{"formula": "La3MgN3", "sg": "P4/mmm", "xc": "DFT-r2SCAN", "Re εr at 633 nm wavelength": 4.2, "imaginary part of the dielectric function at 633 nm": 5.6}
{"formula": "Ca4MgIn", "sg": "C2/m", "xc": "DFT-r2SCAN", "Re εr at 633 nm wavelength": -8.5, "imaginary part of the dielectric function at 633 nm": 5.1}
{"formula": "GaIrSr", "sg": "P-6m2", "xc": "DFT-r2SCAN", "Re εr at 633 nm wavelength": -0.22, "imaginary part of the dielectric function at 633 nm": 25}
{"formula": "CaLaCuSi3", "sg": "Fmmm", "xc": "DFT-r2SCAN", "Re εr at 633 nm wavelength": 9.7, "imaginary part of the dielectric function at 633 nm": 14}
{"formula": "Zr2V3Si4", "sg": "P21/c", "xc": "DFT-r2SCAN", "Re εr at 633 nm wavelength": 2.2, "imaginary part of the dielectric function at 633 nm": 19}
{"formula": "AlBaPd2", "sg": "Pmmn", "xc": "DFT-r2SCAN", "Re εr at 633 nm wavelength": -7.7, "imaginary part of the dielectric function at 633 nm": 11}
{"formula": "Ag3Ba2Bi4Sn", "sg": "P-4m2", "xc": "r2SCAN+rVV10", "Re εr at 633 nm wavelength": 4.9, "imaginary part of the dielectric function at 633 nm": 20}
{"formula": "CuRh2Sn2", "sg": "Pmma", "xc": "DFT-r2SCAN", "Re εr at 633 nm wavelength": 1.2, "imaginary part of the dielectric function at 633 nm": 11}
{"formula": "Cr3Ga", "sg": "Pm-3n", "xc": "DFT-r2SCAN", "Re εr at 633 nm wavelength": 9.9, "imaginary part of the dielectric function at 633 nm": 18}
{"formula": "Al5CrSc", "sg": "P4/mmm", "xc": "DFT-r2SCAN", "Re εr at 633 nm wavelength": -5.3, "imaginary part of the dielectric function at 633 nm": 26}
{"formula": "LaZnAl3", "sg": "I4mm", "xc": "DFT-r2SCAN", "Re εr at 633 nm wavelength": 0.24, "imaginary part of the dielectric function at 633 nm": 27}
{"formula": "ErAs", "sg": "Fm-3m", "xc": "DFT-r2SCAN", "Re εr at 633 nm wavelength": 8.2, "imaginary part of the dielectric function at 633 nm": 11}
{"formula": "Sr2Zn3", "sg": "Cmcm", "xc": "DFT-r2SCAN", "Re εr at 633 nm wavelength": -12, "imaginary part of the dielectric function at 633 nm": 8.9}
{"formula": "CaAu6In2", "sg": "C2/m", "xc": "DFT-r2SCAN", "Re εr at 633 nm wavelength": -16, "imaginary part of the dielectric function at 633 nm": 22}
{"formula": "Ga4PdPt", "sg": "P4/mmm", "xc": "DFT-r2SCAN", "Re εr at 633 nm wavelength": -14, "imaginary part of the dielectric function at 633 nm": 6.5}
{"formula": "As2La4SeSi", "sg": "P2/m", "xc": "r2SCAN+rVV10", "Re εr at 633 nm wavelength": 5.5, "imaginary part of the dielectric function at 633 nm": 7.9}